r2SCAN+U shifted to the HSE06 gap run on CoPO4 (Pca2_1) finished: na(589 nm) = 1.83, index of refraction for b-polarized light (589 nm) = 1.85, refractive index at 589 nm for light polarized along c = 1.87